Simulation summary

* C7H17NO7S (space group P-1): r2SCAN+rVV10 electron density of states mass 1.1 m_e, effective density of conduction states at 300 K 2.9e+19 per cm³, distance to the next conduction band 0.56 eV, hole density of states mass 22 m_e, effective density of valence states at 300 K 2.5e+21 per cm³, distance to the next valence band 0.23 eV
* Bi2Ca2Ba2O (001) (space group I4/mmm), top layer Ba, then Bi: r2SCAN+rVV10 tensile surface stress averaged over directions 0.4 N/m
* SrTl2As2 (space group C2/m): MVS density of states within about 0.4 eV of the Fermi level 0.027 states/eV per atom
* MnY3O7 (space group C2221): r2SCAN+U and HSE06 highest polar longitudinal frequency 706 cm-1
* AuPt3Ca2Si4 (space group P-4m2): r²SCAN absorption of a small sphere in water (400 to 700 nm) 29 μm²/μm³, absorption of a small sphere in water (700 to 1350 nm) 4.6 μm²/μm³
* Na2SnGeCl6 (space group R3): r2SCAN + SOC valence spin splitting 0.00 meV, valence spin splitting coefficient α 0.09 eV Å, conduction spin splitting 33 meV, conduction spin splitting coefficient α 0.38 eV Å
* In6TeO12 (space group R-3), N(O) center, 18f (0.03, 0.18, 0.88): r2SCAN with HSE06 band edges zero phonon line (hole capture at charge -1) 2.08 eV, relaxation energy (hole capture at charge -1) 0.98 eV, mean phonon energy (hole capture at charge -1) 41 meV, lower bound on the Huang Rhys factor (hole capture at charge -1) 24.0, classical barrier to nonradiative capture (hole capture at charge -1) 0.31 eV, emission peak if radiative (hole capture at charge -1) 1.10 eV
* Ga3ZnIr4Ca2 (space group P-4m2): r²SCAN unscreened plasma energy of free electrons 3.49 eV, least unscreened plasma energy over polarisations 2.43 eV, lowest plasmon 14.08 eV, plasmonic quality −ε1/ε2 at 633 nm 0.17, sunlight absorbed by an opaque piece 40 %, daylight through a 10 nm film 22 %